At the r2SCAN, harmonic level, AlTi3O6 (space group P2/c) shows an ω_upper/ω_lower of the lowest phonon gap (r2SCAN, 1 if none) of 1, an E_ZPE (r2SCAN) of 73.7 meV atom⁻¹ and a S_vib(298 K, r2SCAN) of 147 J/(mol K).
According to r2SCAN, harmonic, CaCuGa4 (space group Cmcm) (element: Ga) has an ω_upper/ω_lower of the lowest phonon gap (r2SCAN, 1 if none) of 1, an E_ZPE (r2SCAN) of 25.7 meV atom⁻¹, a S_vib(298 K, r2SCAN) of 228.0 J/(mol K), a gallium phonon band centre ωav (r2SCAN) of 123 cm-1, an average force constant of the Ga atoms from the r2SCAN meta-GGA of 74 N/m and a one-dimensional root-mean-square displacement of gallium at 0 K from r2SCAN of 0.0489 angstrom.
At the r2SCAN, harmonic level, CaNiSi3 (space group I4mm) shows an ω_upper/ω_lower of the lowest phonon gap (r2SCAN, 1 if none) of 1, an E_ZPE (r2SCAN) of 44.8 meV atom⁻¹, a S_vib(298 K, r2SCAN) of 122.5 J/(mol K) and a harmonic vibrational heat capacity per unit volume at 298 K calculated with r2SCAN of 2.303 MJ/(m³·K).
According to r2SCAN, harmonic, wurtzite beryllium oxide (BeO) (space group P6_3mc) has an ω_upper/ω_lower of the lowest phonon gap (r2SCAN, 1 if none) of 1.07, an E_ZPE (r2SCAN) of 117.2 meV atom⁻¹ and a S_vib(298 K, r2SCAN) of 13.4 J/(mol K). As measured, it has a standard entropy of 13.77 J/(mol K) (alpha, 298.15 K).
At the r2SCAN, harmonic level, LaBi2O4I (space group P4/mmm) shows an ω_upper/ω_lower of the lowest phonon gap (r2SCAN, 1 if none) of 1, an E_ZPE (r2SCAN) of 42.6 meV atom⁻¹ and a S_vib(298 K, r2SCAN) of 244.8 J/(mol K).
According to r2SCAN+rVV10, harmonic, SnMo2O8 (space group C2) has an ω_upper/ω_lower of the lowest phonon gap (r2SCAN, 1 if none) of 1.02, an E_ZPE (r2SCAN) of 73.8 meV atom⁻¹ and a S_vib(298 K, r2SCAN) of 211 J/(mol K).
At the r2SCAN+rVV10, harmonic level, SiTe2 (silicon ditelluride) (space group P-3m1) shows an ω_upper/ω_lower of the lowest phonon gap (r2SCAN, 1 if none) of 1.36, an E_ZPE (r2SCAN) of 26.9 meV atom⁻¹ and a S_vib(298 K, r2SCAN) of 117.0 J/(mol K).
At the r2SCAN, harmonic level, K3Au7 (space group Cmmm) shows an ω_upper/ω_lower of the lowest phonon gap (r2SCAN, 1 if none) of 1, an E_ZPE (r2SCAN) of 16.3 meV atom⁻¹ and a S_vib(298 K, r2SCAN) of 501 J/(mol K).
At the r2SCAN, harmonic level, Ca23PbGe4O32 (space group Cmmm) shows an ω_upper/ω_lower of the lowest phonon gap (r2SCAN, 1 if none) of 1, an E_ZPE (r2SCAN) of 58.3 meV atom⁻¹ and a S_vib(298 K, r2SCAN) of 1170 J/(mol K).
At the r2SCAN, harmonic level, BeAl2TiO6 (space group Pnma) shows an ω_upper/ω_lower of the lowest phonon gap (r2SCAN, 1 if none) of 1, an E_ZPE (r2SCAN) of 92.6 meV atom⁻¹ and a S_vib(298 K, r2SCAN) of 109 J/(mol K).
At the r2SCAN, harmonic level, delafossite CuCoO2 (element: Cu) shows an ω_upper/ω_lower of the lowest phonon gap (r2SCAN, 1 if none) of 1.08, an E_ZPE (r2SCAN) of 76.4 meV atom⁻¹, a S_vib(298 K, r2SCAN) of 67.2 J/(mol K), a copper phonon band centre ωav (r2SCAN) of 175 cm-1, an average force constant of the Cu atoms from the r2SCAN meta-GGA of 174 N/m and a one-dimensional root-mean-square displacement of copper at 0 K from r2SCAN of 0.0444 angstrom.
At the r2SCAN, harmonic level, Sc2OSe2 (space group Pnma) shows an ω_upper/ω_lower of the lowest phonon gap (r2SCAN, 1 if none) of 1.07, an E_ZPE (r2SCAN) of 43.0 meV atom⁻¹ and a S_vib(298 K, r2SCAN) of 140.0 J/(mol K).
At the r2SCAN, harmonic level, Zn3BeS4 (space group R3m) shows an ω_upper/ω_lower of the lowest phonon gap (r2SCAN, 1 if none) of 1.13, an E_ZPE (r2SCAN) of 46.8 meV atom⁻¹ and a S_vib(298 K, r2SCAN) of 206.4 J/(mol K).
At the r2SCAN, harmonic level, C16 Zr2Ni shows an ω_upper/ω_lower of the lowest phonon gap (r2SCAN, 1 if none) of 1, an E_ZPE (r2SCAN) of 26.6 meV atom⁻¹ and a S_vib(298 K, r2SCAN) of 108.6 J/(mol K).
According to r2SCAN+rVV10, harmonic, Ti2O(PO4)2·2H2O (space group P-1) has an ω_upper/ω_lower of the lowest phonon gap (r2SCAN, 1 if none) of 1.01, an E_ZPE (r2SCAN) of 136.6 meV atom⁻¹ and a S_vib(298 K, r2SCAN) of 262 J/(mol K).
According to harmonic phonons (r2SCAN, with PBEsol+U's Born charges), Mg5VO6 (space group C2/m) (element: V) has an ω_upper/ω_lower of the lowest phonon gap (r2SCAN, 1 if none) of 1, an E_ZPE (r2SCAN) of 72.6 meV atom⁻¹, a S_vib(298 K, r2SCAN) of 168 J/(mol K), a r2SCAN harmonic phonon heat capacity at 298 K of 223 J/(mol K), a vanadium phonon band centre ωav (r2SCAN) of 286 cm-1 and an average force constant of the V atoms from the r2SCAN meta-GGA of 279 N/m.